DFT results

DFT (LDA) run on WSeTe [P-6m2] finished: volume of the unit cell (Z = 2) = 131.3 Å³, volume per atom = 21.88 Å³
DFT-r2SCAN run on GaNb(PO₄)₂(SO₄) [Cc] finished: unit cell volume = 921.4 Å³, number of atoms in the cell = 68
r2SCAN+rVV10 run on ZnGe₄Se₅ [R3m] finished: volume of the unit cell (hexagonal axes) = 697.5 Å³, number of formula units Z = 3
DFT-PBE run on LaZnSbO [P4/nmm] finished: cell volume (8 atoms) = 174.0 Å³, volume per atom = 21.75 Å³
DFT-PBEsol run on CaSnCl₆ [R3̄] finished: conventional cell volume (hexagonal axes, 24 atoms) = 621.5 Å³
optB88-vdW run on Sc₃Pd₂Ni [P4/mmm] finished: volume of the conventional unit cell = 103.1 Å³, number of formula units Z = 1, volume per atom = 17.18 Å³
HSE06+D3 run on rock salt calcium sulfide finished: cell volume V = 176.1 Å³, number of atoms in the cell = 8, volume per atom = 22.01 Å³
DFT-PBEsol run on Na₂SeO₄ (sodium selenate) [I4̄2m] finished: unit cell volume = 247.6 Å³, number of formula units Z = 2, volume per atom = 17.69 Å³
DFT-PBEsol run on Hf₄MnCu [P4/mmm] finished: unit cell volume = 106.2 Å³, number of atoms in the cell = 6
DFT-r2SCAN run on D022 TiAl3 [I4/mmm] finished: cell volume = 124.9 Å³, number of formula units Z = 2, volume per atom = 15.62 Å³
MACE-MPA-0 (machine-learned potential) run on Sr₄In₂PN [Amm2] finished: unit cell volume (Z = 2) = 480.8 Å³
DFT-PBE run on bcc iron finished: unit cell volume (2 atoms) = 22.80 Å³
r2SCAN+rVV10 run on AlGe₂N₃ [Pmn2₁] finished: cell volume (Z = 2) = 151.9 Å³, volume per atom = 12.66 Å³
PBE+U run on Eu₆Os₈Zn₁₅ [Fm3̄m] finished: unit cell volume = 2166 Å³, number of formula units Z = 4
DFT-r2SCAN run on Ta₂VC₂ [R3̄m] finished: cell volume (hexagonal axes, Z = 3) = 178.2 Å³
DFT-r2SCAN run on Zr₂BeBN [P6₃/mmc] finished: volume of the conventional unit cell (10 atoms) = 116.9 Å³, volume per atom = 11.69 Å³
DFT-r2SCAN run on Cu₄GeO₄ [Immm] finished: conventional cell volume (18 atoms) = 205.9 Å³
PET-OMat-S (machine-learned potential) run on CaRuP [P4/nmm] finished: volume of the unit cell (6 atoms) = 116.1 Å³
DFT-r2SCAN run on Na2W2O7 [Cmce] finished: unit-cell volume = 1263 Å³, number of formula units Z = 8, volume per atom = 14.35 Å³
DFT-r2SCAN run on InAsSe [Pbam] finished: volume of the conventional unit cell (24 atoms) = 682.6 Å³
DFT-r2SCAN run on GdBeC2 [P42/mbc] finished: unit cell volume = 354.6 Å³, number of formula units Z = 8
PET-OMAD-S (machine-learned potential) run on Na₂Zn₃Te₄ [P4̄3m] finished: unit cell volume (Z = 1) = 266.2 Å³, volume per atom = 29.58 Å³
DFT-PBEsol run on Sc2PdAg [Fm-3m] finished: cell volume = 293.6 Å³, number of formula units Z = 4, volume per atom = 18.35 Å³
DFT-PBEsol run on NiAu₃ [P4/mmm] finished: cell volume V = 61.28 Å³, number of formula units Z = 1, volume per atom = 15.32 Å³
DFT-HSE06 run on Ba₂Mg₂As₂O [I4/mmm] finished: unit cell volume (14 atoms) = 330.1 Å³
DFT-r2SCAN run on Mn₅BeTe₆ [Cm] (remark: not the ground state) finished: cell volume V = 732.8 Å³, number of formula units Z = 2
DFT-PBEsol run on zinc blende SnGe finished: volume of the conventional unit cell = 228.8 Å³, number of atoms in the cell = 8, volume per atom = 28.60 Å³
SevenNet-l3i5 (machine-learned potential) run on MgCd₅S₅Se [P3m1] finished: unit-cell volume = 315.2 Å³, number of formula units Z = 1
optB86b-vdW run on tetragonal strontium carbide finished: unit cell volume (6 atoms) = 112.3 Å³
DFT-PBE run on Mg₁₄SiBi [Amm2] finished: unit cell volume (Z = 2) = 727.4 Å³
r2SCAN+D3(BJ)-ATM run on magnesiocoulsonite (MgV₂O₄) (remark: not the ground state) finished: unit-cell volume = 586.6 Å³, number of atoms in the cell = 56
r2SCAN+SOC run on Ir2RhAg [Pmm2] finished: conventional cell volume (Z = 1) = 59.11 Å³